Simulation summary

Formula, Symmetry, Functional, Result, measured
ScRu2SiC, "Cmcm, no. 63", r²SCAN, cohesive energy 6.37 eV atom⁻¹; total DOS at the Fermi energy 0.50 per eV per atom; bare Sommerfeld coefficient 5.95 mJ/(mol K²); density ρ 6.76 g/cm^3, -
Ca2In8Al, "P4/mmm, no. 123", r²SCAN, cohesive energy 2.72 eV atom⁻¹; total DOS at the Fermi energy 0.39 per eV per atom; bare Sommerfeld coefficient 10.0 mJ/(mol K²); density ρ 6.02 g/cm^3, -
CePd2Al, "Pnma, no. 62", r²SCAN, cohesive energy 4.81 eV atom⁻¹; total DOS at the Fermi energy 0.67 per eV per atom; bare Sommerfeld coefficient 6.28 mJ/(mol K²); density ρ 8.10 g/cm^3, "Sommerfeld coefficient 110 mJ/(mol K²) (YPd2Si type, polycrystal)"
CaIn6Sn, "P4/mmm, no. 123", r²SCAN, cohesive energy 2.62 eV atom⁻¹; total DOS at the Fermi energy 0.45 per eV per atom; bare Sommerfeld coefficient 8.56 mJ/(mol K²); density ρ 6.64 g/cm^3; formation energy E_f calculated with spin–orbit coupling (SOC) -0.158 eV atom⁻¹, -
V5Al8, "Fmm2, no. 42", r²SCAN, cohesive energy 4.31 eV atom⁻¹; total DOS at the Fermi energy 0.23 per eV per atom; bare Sommerfeld coefficient 7.2 mJ/(mol K²); density ρ 3.98 g/cm^3, "V5Al8 (gamma-brass, Cu5Zn8 type, I-43m): density 3.97 g/cm³ (single crystal)"
MgIn3Sn, P21/c, r²SCAN, cohesive energy 2.45 eV atom⁻¹; total DOS at the Fermi energy 0.40 per eV per atom; bare Sommerfeld coefficient 4.75 mJ/(mol K²); density ρ 6.31 g/cm^3; formation energy E_f calculated with spin–orbit coupling (SOC) -0.012 eV atom⁻¹, -
In14SnSb, Amm2, r²SCAN, cohesive energy 2.45 eV atom⁻¹; total DOS at the Fermi energy 0.43 per eV per atom; bare Sommerfeld coefficient 16.3 mJ/(mol K²); density ρ 7.11 g/cm^3; formation energy E_f calculated with spin–orbit coupling (SOC) 0.012 eV atom⁻¹, -
AgNp2I8, "C2/m, no. 12", r2SCAN+rVV10, cohesive energy 3.30 eV atom⁻¹; total DOS at the Fermi energy 0.33 per eV per atom; bare Sommerfeld coefficient 8.6 mJ/(mol K²); density ρ 6.46 g/cm^3; formation energy E_f calculated with spin–orbit coupling (SOC) -1.010 eV atom⁻¹, -
Hf3Zr3CrBi2, "P-62m, no. 189", r²SCAN, cohesive energy 5.16 eV atom⁻¹; total DOS at the Fermi energy 0.68 per eV per atom; bare Sommerfeld coefficient 14.49 mJ/(mol K²); density ρ 10.53 g/cm^3; formation energy E_f calculated with spin–orbit coupling (SOC) -0.232 eV atom⁻¹, -
Ra3MnN3, P63/m, r2SCAN+rVV10, cohesive energy 4.00 eV atom⁻¹; total DOS at the Fermi energy 0.27 per eV per atom; bare Sommerfeld coefficient 4.48 mJ/(mol K²); density ρ 7.57 g/cm^3; formation energy E_f calculated with spin–orbit coupling (SOC) -0.734 eV atom⁻¹, -
KPdNpTe3, "P21/m, no. 11", r2SCAN+rVV10, cohesive energy 3.94 eV atom⁻¹; total DOS at the Fermi energy 0.34 per eV per atom; bare Sommerfeld coefficient 4.86 mJ/(mol K²); density ρ 6.42 g/cm^3; formation energy E_f calculated with spin–orbit coupling (SOC) -0.953 eV atom⁻¹, -
CoIn3, "P42/mnm, no. 136", r²SCAN, cohesive energy 2.99 eV atom⁻¹; total DOS at the Fermi energy 0.23 per eV per atom; bare Sommerfeld coefficient 2.16 mJ/(mol K²); density ρ 8.17 g/cm^3, -
Mn4GaAlC2, "P-6m2, no. 187", r²SCAN, cohesive energy 4.51 eV atom⁻¹; total DOS at the Fermi energy 0.36 per eV per atom; bare Sommerfeld coefficient 6.72 mJ/(mol K²); density ρ 6.26 g/cm^3, -
BaNiNpSe3, "Cmcm, no. 63", r2SCAN+rVV10, cohesive energy 4.99 eV atom⁻¹; total DOS at the Fermi energy 0.40 per eV per atom; bare Sommerfeld coefficient 5.64 mJ/(mol K²); density ρ 7.29 g/cm^3; formation energy E_f calculated with spin–orbit coupling (SOC) -1.606 eV atom⁻¹, -
CoRh3Ga2, "P4/mmm, no. 123", r²SCAN, cohesive energy 4.93 eV atom⁻¹; total DOS at the Fermi energy 0.52 per eV per atom; bare Sommerfeld coefficient 7.32 mJ/(mol K²); density ρ 10.56 g/cm^3, -
Mg2In8Bi, P4/mmm, r²SCAN, cohesive energy 2.29 eV atom⁻¹; total DOS at the Fermi energy 0.41 per eV per atom; bare Sommerfeld coefficient 10.6 mJ/(mol K²); density ρ 6.72 g/cm^3; formation energy E_f calculated with spin–orbit coupling (SOC) -0.025 eV atom⁻¹, -
Cs5Np2F12, "C2/m, no. 12", r²SCAN, cohesive energy 4.70 eV atom⁻¹; total DOS at the Fermi energy 0.46 per eV per atom; bare Sommerfeld coefficient 20.7 mJ/(mol K²); density ρ 5.44 g/cm^3; formation energy E_f calculated with spin–orbit coupling (SOC) -3.490 eV atom⁻¹, -
V2RhAl2, "I4/mmm, no. 139", r²SCAN, cohesive energy 4.99 eV atom⁻¹; total DOS at the Fermi energy 0.51 per eV per atom; bare Sommerfeld coefficient 6.00 mJ/(mol K²); density ρ 6.27 g/cm^3, -
In2Sn, "I4/mmm, no. 139", r²SCAN, cohesive energy 2.61 eV atom⁻¹; total DOS at the Fermi energy 0.47 per eV per atom; bare Sommerfeld coefficient 3.33 mJ/(mol K²); density ρ 7.20 g/cm^3; formation energy E_f calculated with spin–orbit coupling (SOC) 0.080 eV atom⁻¹, -
La5Y2Sc, Pbam, r²SCAN, cohesive energy 3.94 eV atom⁻¹; total DOS at the Fermi energy 1.13 per eV per atom; bare Sommerfeld coefficient 21.28 mJ/(mol K²); density ρ 5.38 g/cm^3, -
ZrMnAl, "Amm2, no. 38", r²SCAN, cohesive energy 4.59 eV atom⁻¹; total DOS at the Fermi energy 0.56 per eV per atom; bare Sommerfeld coefficient 3.99 mJ/(mol K²); density ρ 5.55 g/cm^3, -
La2Ni3RhAs4, P-4m2, r²SCAN, cohesive energy 4.82 eV atom⁻¹; total DOS at the Fermi energy 0.40 per eV per atom; bare Sommerfeld coefficient 9.3 mJ/(mol K²); density ρ 8.15 g/cm^3, -
V2WAl, P4/mmm, r²SCAN, cohesive energy 5.41 eV atom⁻¹; total DOS at the Fermi energy 0.56 per eV per atom; bare Sommerfeld coefficient 5.32 mJ/(mol K²); density ρ 8.91 g/cm^3; formation energy E_f calculated with spin–orbit coupling (SOC) -0.172 eV atom⁻¹, -
Mg2In8Sn, "P4/mmm, no. 123", r²SCAN, cohesive energy 2.38 eV atom⁻¹; total DOS at the Fermi energy 0.42 per eV per atom; bare Sommerfeld coefficient 10.9 mJ/(mol K²); density ρ 6.36 g/cm^3; formation energy E_f calculated with spin–orbit coupling (SOC) -0.027 eV atom⁻¹, -